With DFT (r2SCAN), we obtain for BaSrMgTeO6 (space group P4/nmm) a magnetic moment of 0.00 μ_B/atom.
Calculations on europium iridium silicide (EuIr2Si2) (space group I4/mmm) with RPBE yield a magnetic moment of 1.36 μ_B/atom.
Calculations on lithium nickel oxide (LiNiO2) (space group C2/c) with r2SCAN+U yield a magnetic moment of 0.00 μ_B/atom.
With r2SCAN+rVV10, we obtain for bismuth neptunium bromide (BiNpBr6) (space group C2/m) a magnetic moment of 0.50 μ_B/atom.
With DFT (r2SCAN), we obtain for the Cr-Au-Ga compound CrAu6Ga (space group Fmmm) a magnetic moment of 0.00 μ_B/atom.
Calculations on titanium rhenium oxide (Ti2ReO6) (space group Pbcn) with DFT (r2SCAN) yield a magnetic moment of 0.00 μ_B/atom.
Calculations on Na2CuP4O12 (space group C2/c) with r2SCAN+U yield a magnetic moment of 0.05 μ_B/atom.
Calculations on Rb3EuSi2O7 (space group P63/mmc) with DFT (r2SCAN) yield a magnetic moment of 0.46 μ_B/atom.